cubic Al3 Fe1 (Pm3̄m)
functional: EAM (force field)
unit cell volume (4 atoms): 62.18 Å³

monoclinic Ag1 Au1 Te4 (P2/c)
functional: PBE+D3
unit cell volume: 335.0 Å³
number of atoms in the cell: 12

BaCaBO3F (P-6)
functional: r2SCAN+D3(BJ)-ATM
unit cell volume: 103.2 Å³
number of atoms in the cell: 7

trigonal Cd1 Hg5 Te6 (P31m)
functional: DFT (PBEsol)
unit cell volume: 415.0 Å³
number of formula units Z: 1

Y4NbN5 (I4)
functional: PET-OMat-S (machine-learned potential)
unit cell volume: 273.8 Å³
number of formula units Z: 2

zinc-blende CdSe (F-43m)
functional: DFT (PBE)
unit cell volume (Z = 4): 235.4 Å³

tetragonal As1 Fe1 Mn2 Pd5 (I4̄m2)
functional: r2SCAN meta-GGA
unit cell volume: 549.7 Å³
number of atoms in the cell: 36

monoclinic B1 Ga3 O6 (Cm)
functional: r2SCAN meta-GGA
unit cell volume: 699.0 Å³
number of atoms in the cell: 60
volume per atom: 11.65 Å³

orthorhombic Ba3 Cu1 F48 P8 (Amm2)
functional: HSE06+D3
unit cell volume (120 atoms): 1835 Å³
volume per atom: 15.29 Å³

rhombohedral Cr1 I3 (R3̄)
functional: CHGNet 0.3.0+D3(BJ) (machine-learned potential)
unit cell volume (hexagonal axes): 795.2 Å³
number of atoms in the cell: 24

tetragonal Co2 Fe1 Si1 (P4/mmm)
functional: r2SCAN meta-GGA
unit cell volume: 43.94 Å³
number of atoms in the cell: 4

tetragonal Cu1 Hg1 Li1 S4 Si1 (I4̄)
functional: PET-OMat-S+D3(BJ) (machine-learned potential)
unit cell volume (Z = 2): 309.5 Å³
volume per atom: 19.34 Å³

cubic Ag3 F8 Hf1 (Pm3̄m)
functional: r2SCAN meta-GGA
unit cell volume: 160.9 Å³
number of formula units Z: 1

vacancy-ordered double perovskite Cs₂SnBr₆
functional: PET-OMAD-S (machine-learned potential)
unit cell volume (36 atoms): 1260 Å³
volume per atom: 35.01 Å³

rhombohedral Cd2 S1 Se1 (R3̄m)
functional: PET-MAD-S 1.6 (machine-learned potential)
unit cell volume (hexagonal axes): 258.3 Å³
number of formula units Z: 3

tetragonal As1 Ni1 Rh1 (P4/nmm)
functional: DFT (PBEsol)
unit cell volume: 77.26 Å³
number of formula units Z: 2
volume per atom: 12.88 Å³